Simulation summary

Crystal, Space group, System, Functional, Moment within spheres of topmost atoms (Gd) [μB]
Gd3ScO6, R-3, "(11-20) surface, ending in half a plane of Gd over O", r2SCAN, 6.69